r2SCAN predicts that BiMgTaO5 (space group P21/c) has an average electron effective mass of 1.50 m0.
r2SCAN+U predicts that Ca$_2$MgFe(CO$_3$)$_4$ (space group P-1) has a band gap pressure coefficient of -19.7 meV/GPa, a computed band gap volume deformation potential of 1.88 eV, a d ln M/d ln V of -0.01 and a modulus of hydrostatic compression of 95.5 GPa.
r2SCAN gives Zr2CoNi (space group P-1) an elastic stiffness constant C$_{24}$ of 5.6 GPa, an elastic stiffness constant C$_{25}$ of 2.3 GPa, an elastic stiffness constant C$_{26}$ of 0.6 GPa, an elastic stiffness constant C$_{34}$ of -10.5 GPa, an elastic stiffness constant C$_{35}$ of -0.4 GPa and an elastic stiffness constant C$_{36}$ of 0.6 GPa.
In the lab, K2H2P2O7 (phase not stated) shows a formation enthalpy of -2815.8 kJ/mol (298 K). r2SCAN gives K$_4$P$_4$O$_{12}$·2H$_2$O (space group P-1) a formation energy of -2.12 eV/atom.
r2SCAN+U gives cobalt pyrophosphate (space group P2$_1$/c) an upper limit of the phonon spectrum of 1224 cm⁻¹, a zone-center wavenumber ν$_{LO}$ of the highest longitudinal mode of 1224 cm⁻¹, a mean vibrational frequency of 485 cm⁻¹, a Debye temperature θ$_D$ from the average phonon frequency of 930 K, a largest frequency gap in the phonon band structure of 207 cm⁻¹ and a zero-point energy correction of 90.1 meV/atom.
r2SCAN gives Pa$_2$AsON (space group P3m1) an electronic DOS at the Fermi energy of 0.23 per eV per atom.
PET-OMat-S (machine-learned potential) gives Zr5GaSn2 (space group I4/mcm) (remark: without LO-TO splitting) a highest phonon wavenumber at q = 0 (without LO–TO splitting) of 230 cm⁻¹.
r2SCAN+rVV10 gives Rb$_3$CeY$_2$S$_6$ (space group C2/m) an n-type DOS effective mass of 1.0 m0, an effective conduction band density of states (300 K) of 2.6e+19 cm⁻³, an energy separation to the next conduction band of the same spin of 0.16 eV, a separation between the spin-up and spin-down conduction band minima of 0.06 eV, a hole density-of-states effective mass of 20 m0 and a N$_v$ at room temperature of 2.3e+21 cm⁻³.
r2SCAN shifted to the HSE06 gap predicts that Ca$_2$AlTiSi$_2$O$_9$F (space group P1) has a direct absorption onset at α = 1 μm⁻¹ of 5.30 eV, a computed absorption onset relative to the band gap of 0.06 eV, a direct absorption onset at α = 10 μm⁻¹ of 5.59 eV, a direct absorption coefficient at 589 nm of 0.00 per μm and a maximum theoretical PV efficiency for a 0.5-micrometer-thick absorber (direct absorption only) of 0.0 %.
r2SCAN+rVV10 with HSE06 band edges predicts that hexagonal Pt$_2$B(0001)/cubic Si(111) (remark: this method failed a lab check: a barrier's change between two metals on one substrate) has a barrier height Φ$_{Bn}$ of 0.93 eV and a barrier height Φ$_{Bp}$ of 0.19 eV.
r2SCAN predicts that GdRuO4 (space group C2/c) has a largest local spin moment inside an integration sphere of 6.85 μ_B.
r2SCAN gives ordered Si$_{0.5}$Ge$_{0.125}$Sn$_{0.375}$ (space group Pmm2) (+1.6% (010) biaxial strain) an a-axis length of 4.236 Å, a unit-cell parameter b of 8.188 Å, a c-axis lattice parameter of 6.024 Å, a density ρ of 4.300 g/cm3, a ⟨d$_{NN}$⟩ of 2.508 Å and a shortest Si nearest-neighbour distance of 2.429 Å.
r2SCAN predicts that MgNi$_2$Zn$_2$ (space group P4/mbm) has a Fermi-level DOS projected onto Ni 3d orbitals (per eV per Ni atom) of 0.38 and a Fermi-level DOS projected onto Zn 3d orbitals (per eV per Zn atom) of 0.008.
r2SCAN+DMFT at 600 K with a fixed double counting predicts that BaCoZnAs$_2$ (space group Imma) (double counting: fixed, bands: r2scan, kelvin: 600) has a magnetic-ion character at the poorer band edge in DMFT, set to 0 if gapless or if a wide band determines the gap of 0.00 %.
r2SCAN predicts that Na$_2$MnTiS$_4$ (space group P2/m) (T/K = 300) has a median free path ℓ of the phonons that carry heat of 5.8 nm, a thermal-conductivity-weighted median phonon group velocity of 2.8 km/s and a τ$_{median}$ of heat-conducting phonons of 2.3 ps.
r2SCAN gives ZrRuN (space group P4/nmm) a min. optical phonon freq. at Γ (imag. as negative) of 130.3 cm⁻¹.